HSE06 predicts that tetragonal RuCu (#99) has a conventional cell volume (Z = 3) of 76.74 Å³ and a volume per atom of 12.79 Å³.
r²SCAN+U predicts that Lu2FeTiO6 (P-1) has a volume of the conventional unit cell (10 atoms) of 118.1 Å³ and a volume per atom of 11.81 Å³.
r2SCAN gives orthorhombic W2ReFeB3 (#63) a volume of the unit cell of 285.3 Å³ and a number of atoms in the cell of 28.
PET-MAD-S 1.6 (machine-learned potential) gives monoclinic Ga2AlB3N2As4 (#8) a unit cell volume of 347.1 Å³ and a number of formula units Z of 2.
PET-OMat-S (machine-learned potential) gives monoclinic WMo2C3 (#8) a cell volume V of 125.5 Å³ and a number of atoms in the cell of 12.
r2SCAN gives TlInS2-III (#194) a unit cell volume of 193.3 Å³, a number of atoms in the cell of 8 and a volume per atom of 24.16 Å³.
revPBE predicts that orthorhombic PbVO2(SeO3)F (#61) has a cell volume of 1212 Å³ and a number of formula units Z of 8.
MACE-MPA-0 (machine-learned potential) gives trigonal SrTaSbO6 (#149) a cell volume (Z = 1) of 135.7 Å³.
HSE06 predicts that hexagonal Nd3AgSiS7 (#173) has a volume of the unit cell (24 atoms) of 528.5 Å³.
PET-OMAD-S (machine-learned potential) gives orthorhombic Sc4AlInN6 (#65) a volume of the conventional unit cell of 263.8 Å³ and a number of atoms in the cell of 24.
r2SCAN gives rhombohedral Ca2CuO2Cl (#166) a unit cell volume (hexagonal axes) of 324.5 Å³ and a number of atoms in the cell of 18.
MACE-MPA-0 (machine-learned potential) predicts that rhombohedral Sc3GaO6 (#148) has a conventional cell volume (hexagonal axes, Z = 3) of 361.2 Å³.